Fm-3m Al(100)/P42/mnm GeO2(100)
functional: r²SCAN+rVV10
shortest film–substrate distance: 1.72 Å
interfacial dipole: -1.23 eV

P6/mmm YGa2(0001)/P-3m1 Ge2As2Te5(0001), coincidence cell 2
functional: r²SCAN+rVV10
shortest film–substrate distance: 3.09 Å
interfacial dipole: -0.335 eV

Fd-3m LaNi2(100)/P43212 ZnP2(001)
functional: r²SCAN+rVV10
shortest film–substrate distance: 2.12 Å
interfacial dipole: -0.59 eV

P63/mmc Zr(0001)/F-43m SiGe(110)
functional: r²SCAN+rVV10
shortest film–substrate distance: 2.64 Å
interfacial dipole: -0.383 eV

Pm-3m Ni3Si(111)/R-3 CaSnO3(0001)
functional: r²SCAN+rVV10
shortest film–substrate distance: 2.80 Å
interfacial dipole: 1.76 eV

Pm-3m HfIr3(100)/Fdd2 Ba3P4(010)
functional: r²SCAN+rVV10
shortest film–substrate distance: 2.26 Å
interfacial dipole: 2.35 eV

Fm-3m Ag(110) on Ia-3 Pr2O3(110)
functional: r²SCAN+rVV10
shortest film–substrate distance: 2.23 Å
interfacial dipole: 2.03 eV

P-3m1 PtSe2(0001)/P21/c ZrO2(110)
functional: r²SCAN+rVV10
shortest film–substrate distance: 2.85 Å
interfacial dipole: -0.10 eV

P-6m2 TaN(11-20) on I-42d SiO2(101)
functional: r²SCAN+rVV10
shortest film–substrate distance: 1.73 Å

F-43m BAs(110)/P3121 GeO2(10-11)
functional: r²SCAN+rVV10
shortest film–substrate distance: 1.40 Å

P-4m2 InGaP2(001) [zincblende (100)] on I-42d ZnGeAs2(100), fit 3
functional: r²SCAN+rVV10
shortest cross-interface distance d_min: 2.32 Å

R-3m PtCoO2(0001)/P2/c ScTaO4(110)
functional: r²SCAN+rVV10
shortest film–substrate distance: 2.02 Å
interfacial dipole: 0.83 eV

Pm-3m SrTl(110) on Fddd Sc2Te3(001)
functional: r²SCAN+rVV10
shortest film–substrate distance: 3.04 Å
interfacial dipole: -1.33 eV

Pm-3m PrMg(111) on P-6m2 InSe(0001)
functional: r²SCAN+rVV10
shortest film–substrate distance: 2.58 Å
interfacial dipole: -1.61 eV

I4/m Nb5Te4(110) on Pnma GeSe(100)
functional: r²SCAN+rVV10
shortest film–substrate distance: 2.94 Å
interfacial dipole: -0.16 eV

Fm-3m Rh2P(110)/P-4m2 InGaSb2(100) [zincblende (110)]
functional: r²SCAN+rVV10
shortest film–substrate distance: 2.57 Å
interfacial dipole: 0.52 eV

P4/nmm HfSiS(001)/R3m GeTe(11-20)
functional: r²SCAN+rVV10
shortest film–substrate distance: 3.12 Å
interfacial dipole: 0.117 eV

Pm-3m YMg(110) on F-43m SiC(110)
functional: r²SCAN+rVV10
shortest film–substrate distance: 2.23 Å
interfacial dipole: -1.42 eV

Pm-3m HfRu(111)/Imma MgB7(001)
functional: r²SCAN+rVV10
shortest film–substrate distance: 2.08 Å
interfacial dipole: -0.12 eV

Pm-3m NdHg(100)/I-42m Cu2CdGeTe4(001)
functional: r²SCAN+rVV10
shortest film–substrate distance: 2.56 Å
interfacial dipole: -1.60 eV

R-3m MoB2(01-12)/Fm-3m Rb2SnCl6(111)
functional: r²SCAN+rVV10
shortest film–substrate distance: 1.92 Å
interfacial dipole: 0.09 eV

P42/mnm CrO2(100)/I4/mmm Ba2PbO4(001)
functional: r²SCAN+rVV10
shortest film–substrate distance: 2.64 Å
interfacial dipole: 2.43 eV

Cmc21 Si2N2O(010) on P41212 SiO2(101)
functional: r²SCAN+rVV10
shortest film–substrate distance: 1.62 Å
interfacial dipole: -2.03 eV

Im-3m Li(100) on I41md NbP(001)
functional: r²SCAN+rVV10
shortest film–substrate distance: 2.44 Å